Computed values

r2SCAN+rVV10 shifted to the HSE06 gap predicts that triclinic Sr(ClO₄)₂·4H₂O (P1̄, #2) has a refractive index at 33° from [001] at a wavelength of 589 nm of 1.54, a real part of the refractive index at 589 nm with the electric field 51° off the a axis of 1.56 and a n(589 nm) at 19° from the b axis of 1.56.
r2SCAN+rVV10 shifted to the HSE06 gap gives orthorhombic BaNa₃As₂ (Immm, #71) an a-axis refractive index at 589 nm of 3.25, a refractive index n along [010] at λ = 589 nm of 3.68 and a refractive index along the c axis at 589 nm of 3.01.
r2SCAN+rVV10 shifted to the HSE06 gap gives triclinic C₃₂H₃₄N₄O₁₀ (P1̄, #2) a refractive index at 30° from [001] at a wavelength of 589 nm of 1.44, a real part of the refractive index at 589 nm with the electric field 21° off the a axis of 1.89 and a n(589 nm) at 41° from the b axis of 1.97.
r2SCAN+rVV10 shifted to the HSE06 gap gives Nb3Br7Cl (P3m1) a n⊥c (λ = 589 nm) of 2.30 and a refractive index along the c axis at 589 nm of 2.33.
r2SCAN+rVV10 shifted to the HSE06 gap predicts that monoclinic Rb₃Sb₂Br₉ (P2₁/c, #14) has a refractive index n along [010] at λ = 589 nm of 2.27, a real part of the refractive index at 589 nm with the electric field 56° off the a axis of 2.28 and a refractive index at 21° from [001] at a wavelength of 589 nm of 2.32.
r2SCAN+rVV10 shifted to the HSE06 gap predicts that triclinic CoY₆Br₁₀ (P1̄, #2) has a n(589 nm) at 41° from the b axis of 1.99, a refractive index at 33° from [001] at a wavelength of 589 nm of 2.25 and a n(589 nm) at 53° from the b axis of 2.32.
r2SCAN+rVV10 shifted to the HSE06 gap gives Cs2CaCu2Cl6 (C2/m) a refractive index at 15° from [001] at a wavelength of 589 nm of 1.74, a refractive index n along [010] at λ = 589 nm of 1.76 and a real part of the refractive index at 589 nm with the electric field 17° off the a axis of 1.77.
r2SCAN shifted to the HSE06 gap predicts that tetragonal CeBa₂O₄ (I4/mmm, #139) has a n⊥c (λ = 589 nm) of 1.98 and a refractive index along the c axis at 589 nm of 2.05.
r2SCAN shifted to the HSE06 gap gives orthorhombic RuBiY₂O₈ (Cmmm, #65) an a-axis refractive index at 589 nm of 2.76, a refractive index n along [010] at λ = 589 nm of 2.29 and a refractive index along the c axis at 589 nm of 3.36.
r2SCAN+rVV10 shifted to the HSE06 gap gives monoclinic NpPb₂Cs₃S₆ (C2/m, #12) a refractive index n for 589 nm light polarised normal to (001) of 2.50, a n(589 nm) at 44° from the b axis of 2.87 and a real part of the refractive index at 589 nm with the electric field 44° off the a axis of 3.00.
r2SCAN+rVV10 shifted to the HSE06 gap predicts that monoclinic CaLiRbBr₄ (P2₁/m, #11) has a refractive index n along [010] at λ = 589 nm of 1.76, a real part of the refractive index at 589 nm with the electric field 30° off the a axis of 1.77 and a refractive index at 10° from [001] at a wavelength of 589 nm of 1.78.
r2SCAN+U shifted to the HSE06 gap gives Ca2InMoO6 (P21/c) a real part of the refractive index at 589 nm with the electric field 55° off the a axis of 2.23, a refractive index n along [010] at λ = 589 nm of 2.35 and a refractive index at 21° from [001] at a wavelength of 589 nm of 2.39.
r2SCAN+rVV10 shifted to the HSE06 gap predicts that monoclinic C₆H₅FN₂O₂ (P2₁/c, #14) has a refractive index at 30° from [001] at a wavelength of 589 nm of 1.52, a refractive index n along [010] at λ = 589 nm of 2.03 and a real part of the refractive index at 589 nm with the electric field 35° off the a axis of 2.04.
r2SCAN+U shifted to the HSE06 gap predicts that orthorhombic CrSe₃O₈H (Pnma, #62) has an a-axis refractive index at 589 nm of 1.81, a refractive index n along [010] at λ = 589 nm of 1.92 and a refractive index along the c axis at 589 nm of 1.83.
r2SCAN shifted to the HSE06 gap gives rhombohedral NaInC₂O₆ (R3̄, #148) a n⊥c (λ = 589 nm) of 1.74 and a refractive index along the c axis at 589 nm of 1.53.
r2SCAN+rVV10 shifted to the HSE06 gap predicts that triclinic AgK₂SbCl₆ (P1̄, #2) has a n(589 nm) at 42° from the b axis of 2.10, a real part of the refractive index at 589 nm with the electric field 41° off the a axis of 2.11 and a n (λ = 589 nm, E nearly ⊥ ab) of 2.15.
r2SCAN+rVV10 shifted to the HSE06 gap predicts that triclinic C₁₆H₁₃FO₂S (P1̄, #2) has a real part of the refractive index at 589 nm with the electric field 22° off the a axis of 1.60, a n(589 nm) at 35° from the b axis of 1.94 and a refractive index at 23° from [001] at a wavelength of 589 nm of 2.26.
r2SCAN+rVV10 shifted to the HSE06 gap predicts that rhombohedral Y₂CBr₂ (R3̄m, #166) has a n⊥c (λ = 589 nm) of 2.57 and a refractive index along the c axis at 589 nm of 2.65.
r2SCAN shifted to the HSE06 gap predicts that Cu2Al2Se3S (C2) has a real part of the refractive index at 589 nm with the electric field 11° off the a axis of 2.63, a refractive index n along [010] at λ = 589 nm of 2.65 and a refractive index at 37° from [001] at a wavelength of 589 nm of 2.67.
r2SCAN+rVV10 shifted to the HSE06 gap gives monoclinic C₂₀H₂₂N₂O₁₀S₂Zn (C2/m, #12) a refractive index n along [010] at λ = 589 nm of 1.56, a n(589 nm) nearly ⊥ bc of 1.92 and a refractive index at 6° from [001] at a wavelength of 589 nm of 2.01.
r2SCAN+rVV10 shifted to the HSE06 gap predicts that monoclinic Al₂Te₃ (Cc, #9) has a n(589 nm) nearly ⊥ bc of 2.97, a refractive index n along [010] at λ = 589 nm of 2.98 and a refractive index at 7° from [001] at a wavelength of 589 nm of 3.03.
r2SCAN+rVV10 shifted to the HSE06 gap predicts that monoclinic Sr₃RbBr₇ (C2/m, #12) has a refractive index at 5° from [001] at a wavelength of 589 nm of 1.77, a n(589 nm) nearly ⊥ bc of 1.78 and a refractive index n along [010] at λ = 589 nm of 1.80.
r2SCAN+U shifted to the HSE06 gap gives Li3FeIrO5 (P-1) a refractive index at 36° from [001] at a wavelength of 589 nm of 1.92, a n(589 nm) at 24° from the b axis of 2.04 and a real part of the refractive index at 589 nm with the electric field 5° off the a axis of 2.23.
r2SCAN+rVV10 shifted to the HSE06 gap gives triclinic C₁₂H₂₀MgN₂ (P1̄, #2) a n(589 nm) at 37° from the b axis of 1.61, a real part of the refractive index at 589 nm with the electric field 51° off the a axis of 1.80 and a refractive index at 31° from [001] at a wavelength of 589 nm of 1.95.
r2SCAN shifted to the HSE06 gap predicts that trigonal V₂Ca₄O₉ (P3̄c1, #165) has a n⊥c (λ = 589 nm) of 2.22 and a refractive index along the c axis at 589 nm of 2.15.
r2SCAN shifted to the HSE06 gap gives triclinic RuCuLaBaO₆ (P1, #1) a n (λ = 589 nm, E nearly ⊥ ab) of 2.55, a n(589 nm) at 4° from the b axis of 2.89 and a real part of the refractive index at 589 nm with the electric field 3° off the a axis of 2.96.
r2SCAN shifted to the HSE06 gap gives rhombohedral PaKN₂ (R3̄m, #166) a n⊥c (λ = 589 nm) of 2.61 and a refractive index along the c axis at 589 nm of 2.18.
r2SCAN shifted to the HSE06 gap gives CsIrF6 (P-1) an a-axis refractive index at 589 nm of 1.20, a refractive index at 44° from [001] at a wavelength of 589 nm of 1.59 and a n(589 nm) at 36° from the b axis of 1.66.
r2SCAN+rVV10 shifted to the HSE06 gap predicts that triclinic HgPF₆I (P1, #1) has a n(589 nm) at 26° from the b axis of 1.59, a refractive index at 21° from [001] at a wavelength of 589 nm of 1.72 and an a-axis refractive index at 589 nm of 2.42.
r2SCAN shifted to the HSE06 gap gives monoclinic NbInBaO₅ (C2/c, #15) a real part of the refractive index at 589 nm with the electric field 8° off the a axis of 2.07, a refractive index n along [010] at λ = 589 nm of 2.07 and a n (λ = 589 nm, E nearly ⊥ ab) of 2.11.
r2SCAN shifted to the HSE06 gap gives rhombohedral ordered Ba₁.₅Sr₀.₅YSbO₆ (R3, #146) a n⊥c (λ = 589 nm) of 1.95 and a refractive index along the c axis at 589 nm of 1.94.
r2SCAN+U+rVV10 shifted to the HSE06 gap gives Cs2MgVCl6 (P-3m1) a n⊥c (λ = 589 nm) of 1.72 and a refractive index along the c axis at 589 nm of 1.74.